DFT results

Q: What does r²SCAN give for kyanite-type Al2GeO5 (space group P-1)?
A: The total spin moment is 0.00 μB per formula unit.

Task: estimate the r²SCAN-L result for Mn3CoGa4 (space group P4/mmm) (remark: another spin order may be lower).
Answer: total spin moment 7.41 μB per formula unit

Q: What does r²SCAN give for NaOH (space group Pbcm)?
A: The total spin moment is 0.00 μB per formula unit.

Q: What does GGA-PBE give for BaCa3Cu (space group Cmcm)?
A: The total spin moment is 0.00 μB per formula unit.

Task: estimate the r²SCAN result for Fe3Al2Ge (space group P6/mmm) (remark: the magnetic order is undecided).
Answer: total spin moment 5.6 μB per formula unit

Task: estimate the r²SCAN+U result for NiHfF6 (space group Fm-3m).
Answer: total spin moment 0.00 μB per formula unit

Q: What does r²SCAN give for mercuric telluride (space group P2/c)?
A: The total spin moment is 0.00 μB per formula unit.

Task: estimate the r²SCAN result for Hf2Zr2VMoNi2 (space group I4mm) (remark: another spin order may be lower).
Answer: total spin moment 2.69 μB per formula unit

Q: What does r²SCAN give for TaPtAl (space group Imma)?
A: The total spin moment is 0.00 μB per formula unit.

Task: estimate the r²SCAN result for Mg2Ni3Si Laves phase.
Answer: total spin moment 0.00 μB per formula unit

Task: estimate the GGA-PBE result for NiPt (space group R-3m).
Answer: total spin moment 1.00 μB per formula unit

Task: estimate the r²SCAN result for Pd5Pb (space group R-3m).
Answer: total spin moment 0.00 μB per formula unit

Q: What does r²SCAN give for ScRe2O6 (space group P4_2/mnm)?
A: The total spin moment is 0.00 μB per formula unit.

Q: What does r²SCAN+rVV10 give for HfCo5NiGe6 (space group Cmm2) (remark: doubtful: the run may have ended in a false, metastable or unconverged electronic or spin state; another spin order may be lower)?
A: The total spin moment is 4.10 μB per formula unit.

Task: estimate the r²SCAN+U result for LiMoSb2O8 (space group Cmmm).
Answer: total spin moment 0.00 μB per formula unit

Q: What does r²SCAN give for VNi7 (space group P-6m2)?
A: The total spin moment is 1.45 μB per formula unit.